When Y2IrSn4 intermetallic [Amm2, No. 38] is calculated with r2SCAN, the interband ε_2 at 3 eV is 16 and the interband ε_2 at 5 eV is 9.1.

We ran SevenNet-l3i5 (machine-learned potential) on Li3SeF [Pm-3m] and found that its E_f is -1.9 eV atom⁻¹.

We ran r2SCAN on lithium iridium hydride (Li4IrH5) [I4/m, No. 87] and found that its net spin moment is 0.0 μB/atom.

We ran r2SCAN on Gd2Pt3InGa4 intermetallic [Cmc21, No. 36] (remark: metallic, and in good metals electrons carry most of the heat) and found that its K/G is 2.81, its longitudinal wave velocity is 3.90 km s⁻¹, its S-wave velocity V_S is 1.91 km s⁻¹, its Debye sound velocity v_D is 2.15 km s⁻¹, its Debye temperature (Θ_D) is 241 K and its minimum lattice thermal conductivity is 0.61 W/(m·K).

When potassium tin fluoride (K2SnF8) [C2/m, No. 12] is calculated with r2SCAN, the mean atomic volume is 17 Å^3/atom.

We ran r2SCAN+U on MnY2Ge4O12 [Cmme, No. 67] and found that its conduction-band effective mass is 0.42 m_0.

We ran r2SCAN+rVV10 on C8H12FNO4S [P-1, No. 2] and found that its K_0 is 14 GPa.

We ran r2SCAN + SOC on lanthanum copper selenide (LaCuSe2) [P21/c, No. 14] and found that its relaxation-time-normalized electrical conductivity of the undoped crystal at 600 K is 4.1e-05 ×10¹⁸ per Ω m s and its relaxation-time-normalized electrical conductivity of the undoped crystal at 900 K is 0.0033 ×10¹⁸ per Ω m s.

We ran HSE06 on PuRb2Br4F2 [C2/m, No. 12] and found that its calculated direct band gap is 2.26 eV.

When H2Ca2O3 [P-3m1, No. 164] is calculated with r2SCAN+rVV10, the E_f is -2.4 eV atom⁻¹.

When Y2GeO5 [P21/c] (at 600 K) is calculated with r2SCAN, the lattice thermal conductivity is 2.5 W/(m·K), the lattice thermal conductivity κ_pure of isotopically pure material is 2.5 W/(m·K), the lattice thermal conductivity at a grain size of 100 nm is 2.1 W/(m·K), the thermal diffusivity due to phonons is 0.87 mm²/s, the isochoric volumetric heat capacity is 2.85 MJ/(m³ K) and the C_v-weighted anharmonic phonon linewidth as % of frequency is 4.3.

We ran r2SCAN on Ba6S5Te [C2/m, No. 12] and found that its direction-averaged hole mass m_h (harmonic mean) is 0.638 m_0.